Calculated properties

compound & theory & remark & result \\
\hline
1L-GaTe/RhTe$_{2}$ & r2SCAN+rVV10 & - & unrelaxed work of separation 0.285 J/m²; spacing 3.47 Å; work function of the contact 5.19 eV; change of vacuum level on adding the sheet -0.658 eV \\
1L-BiOI/VTe$_{2}$ & r2SCAN+rVV10 & - & unrelaxed work of separation 0.230 J/m²; spacing 3.776 Å; work function of the contact 4.818 eV; change of vacuum level on adding the sheet -0.051 eV \\
monolayer GeSe on TiTe2 & r2SCAN+rVV10 & - & unrelaxed work of separation 0.331 J/m²; spacing 3.41 Å; work function of the contact 5.01 eV; change of vacuum level on adding the sheet -0.0912 eV \\
monolayer PtSe2 on Co(10-10) & r2SCAN+rVV10 & - & unrelaxed work of separation 1.55 J/m²; spacing 1.97 Å; work function of the contact 4.80 eV; change of vacuum level on adding the sheet 0.157 eV \\
monolayer α-In2Se3 (tetrahedral In down) on Ti(10-11) & r2SCAN+rVV10 & the sheet didn't stay whole & unrelaxed work of separation 6.031 J/m²; spacing 1.294 Å; work function of the contact 4.006 eV; change of vacuum level on adding the sheet 1.332 eV \\
monolayer MoSSe (Se side down) on Mo(110) & r2SCAN+rVV10 & - & unrelaxed work of separation 1.59 J/m²; spacing 2.49 Å; work function of the contact 4.67 eV; change of vacuum level on adding the sheet 0.498 eV \\
monolayer MoSe2 on Ti3C2Cl2 & r2SCAN+rVV10 & - & unrelaxed work of separation 0.271 J/m²; spacing 3.45 Å; work function of the contact 4.53 eV; change of vacuum level on adding the sheet 0.100 eV \\
1L-PtTe$_{2}$/Al (110) & r2SCAN+rVV10 & - & unrelaxed work of separation 0.842 J/m²; spacing 2.52 Å; work function of the contact 4.18 eV \\
1L-HfSe$_{2}$/Au (100) & r2SCAN+rVV10 & - & unrelaxed work of separation 0.651 J/m²; spacing 2.697 Å; work function of the contact 5.161 eV; change of vacuum level on adding the sheet -0.221 eV \\
monolayer PbI2 on PtTe2 & r2SCAN+rVV10 & - & unrelaxed work of separation 0.190 J/m²; spacing 3.696 Å; work function of the contact 4.379 eV; change of vacuum level on adding the sheet -0.083 eV \\
1L-ZrS$_{3}$/Cr (110) & r2SCAN+rVV10 & the sheet didn't stay whole & unrelaxed work of separation 5.26 J/m²; spacing 1.76 Å; work function of the contact 5.05 eV; change of vacuum level on adding the sheet -0.402 eV \\
1L-MoSe$_{2}$/Os (10-10) & r2SCAN+rVV10 & - & unrelaxed work of separation 1.444 J/m²; spacing 2.353 Å; work function of the contact 5.169 eV; change of vacuum level on adding the sheet -0.586 eV \\
1L-ZrS$_{3}$/Tl (0001) & r2SCAN+rVV10 & - & unrelaxed work of separation 0.470 J/m²; spacing 3.13 Å; work function of the contact 3.60 eV; change of vacuum level on adding the sheet 1.10 eV \\
monolayer PtSe2 on Cu(110) & r2SCAN+rVV10 & - & unrelaxed work of separation 1.28 J/m²; spacing 2.08 Å; work function of the contact 4.52 eV; change of vacuum level on adding the sheet 0.344 eV \\
1L-GaS/Pt (111) & r2SCAN+rVV10 & - & unrelaxed work of separation 0.783 J/m²; spacing 2.40 Å; work function of the contact 5.88 eV; change of vacuum level on adding the sheet -1.25 eV \\
1L-SnSe/1T-TaSe$_{2}$ & r2SCAN+rVV10 & - & unrelaxed work of separation 0.385 J/m²; spacing 3.13 Å; work function of the contact 4.84 eV \\
1L-WSSe (S side down)/Ag (110) & r2SCAN+rVV10 & - & unrelaxed work of separation 0.731 J/m²; spacing 2.522 Å; work function of the contact 4.122 eV \\
1L-GaSe/Au (100) & r2SCAN+rVV10 & - & unrelaxed work of separation 0.533 J/m²; spacing 2.856 Å; work function of the contact 5.148 eV; change of vacuum level on adding the sheet -0.846 eV \\
1L-α-In$_{2}$Se$_{3}$ (tetrahedral In down)/Ir (100) & r2SCAN+rVV10 & the sheet didn't stay whole & unrelaxed work of separation 2.54 J/m²; spacing 2.11 Å; work function of the contact 5.74 eV; change of vacuum level on adding the sheet -0.413 eV \\
1L-WS$_{2}$/CoSi$_{2}$ (111) & r2SCAN+rVV10 & - & unrelaxed work of separation 0.361 J/m²; spacing 3.19 Å; work function of the contact 5.23 eV; change of vacuum level on adding the sheet -0.106 eV \\
1L-WSe$_{2}$/HfSiS & r2SCAN+rVV10 & - & unrelaxed work of separation 0.303 J/m²; spacing 3.43 Å; work function of the contact 4.70 eV; change of vacuum level on adding the sheet 0.0329 eV \\
1L-SnSe/NbSe$_{2}$ & r2SCAN+rVV10 & - & unrelaxed work of separation 0.440 J/m²; spacing 3.05 Å; work function of the contact 5.73 eV; change of vacuum level on adding the sheet -0.819 eV \\
1L-GaSe/Hf (10-10) & r2SCAN+rVV10 & the sheet didn't stay whole & unrelaxed work of separation 4.18 J/m²; spacing 1.86 Å; work function of the contact 3.98 eV; change of vacuum level on adding the sheet 0.968 eV \\
1L-SnSe$_{2}$/Ru (0001) & r2SCAN+rVV10 & the sheet didn't stay whole & unrelaxed work of separation 5.507 J/m²; spacing 1.889 Å; work function of the contact 5.109 eV; change of vacuum level on adding the sheet 0.223 eV \\
1L-BiOCl/Pd (100) & r2SCAN+rVV10 & - & unrelaxed work of separation 0.756 J/m²; spacing 2.151 Å; work function of the contact 5.184 eV; change of vacuum level on adding the sheet -0.505 eV \\
1L-antimonene/Tl (0001) & r2SCAN+rVV10 & - & unrelaxed work of separation 0.498 J/m²; spacing 3.06 Å; work function of the contact 3.61 eV \\
1L-GeSe/Pt (110) & r2SCAN+rVV10 & the sheet didn't stay whole & unrelaxed work of separation 3.294 J/m²; work function of the contact 5.410 eV; change of vacuum level on adding the sheet -1.119 eV \\
monolayer GaTe on Pd(100) & r2SCAN+rVV10 & - & unrelaxed work of separation 1.615 J/m²; spacing 2.244 Å; work function of the contact 5.159 eV; change of vacuum level on adding the sheet -0.672 eV \\
1L-SnS$_{2}$/Bi (0001) & r2SCAN+rVV10 & - & unrelaxed work of separation 0.314 J/m²; spacing 3.17 Å; work function of the contact 3.99 eV; change of vacuum level on adding the sheet 1.14 eV \\
1L-PtTe$_{2}$/Ag (100) & r2SCAN+rVV10 & - & unrelaxed work of separation 0.953 J/m²; spacing 2.62 Å; work function of the contact 4.36 eV \\
1L-GaSe/Ti (10-10) & r2SCAN+rVV10 & the sheet didn't stay whole & unrelaxed work of separation 5.76 J/m²; spacing 1.23 Å; work function of the contact 3.90 eV; change of vacuum level on adding the sheet 1.35 eV \\
1L-MoSi$_{2}$N$_{4}$/Cu (110) & r2SCAN+rVV10 & - & unrelaxed work of separation 0.533 J/m²; spacing 2.488 Å; work function of the contact 4.493 eV; change of vacuum level on adding the sheet -0.988 eV \\